DFT results

LaYTe₆ (Amm2, orthorhombic)
functional: r2SCAN+rVV10
unscreened Drude ħω_p: 5.82 eV
smallest principal value of unscreened ħω_p: 0.61 eV
first (lowest) plasmon energy: 15.90 eV
LSPR quality factor −ε′/ε″ (λ = 633 nm): 0.90
opaque-surface solar absorptance α_sol: 42 %

La₃Ir₄Zn₇ (C2/m, monoclinic)
functional: r2SCAN meta-GGA
unscreened Drude ħω_p: 3.19 eV
smallest principal value of unscreened ħω_p: 2.32 eV
first (lowest) plasmon energy: 13.67 eV
LSPR quality factor −ε′/ε″ (λ = 633 nm): 0.07
opaque-surface solar absorptance α_sol: 39 %
visible transmittance T_vis at a film thickness of 10 nm: 20 %

B2 MgAu (Pm-3m, cubic)
functional: r2SCAN meta-GGA
unscreened Drude ħω_p: 9.00 eV
first (lowest) plasmon energy: 7.65 eV
LSPR quality factor −ε′/ε″ (λ = 633 nm): 2.3
opaque-surface solar absorptance α_sol: 14 %
visible transmittance T_vis at a film thickness of 10 nm: 23 %
avg. Im ε_inter for λ from 800 to 2500 nm: 20

CaCu₈Sn₃ (P3m1, trigonal)
functional: r2SCAN meta-GGA
unscreened Drude ħω_p: 4.42 eV
smallest principal value of unscreened ħω_p: 4.18 eV
first (lowest) plasmon energy: 13.75 eV
LSPR quality factor −ε′/ε″ (λ = 633 nm): 0.72
opaque-surface solar absorptance α_sol: 28 %
visible transmittance T_vis at a film thickness of 10 nm: 19 %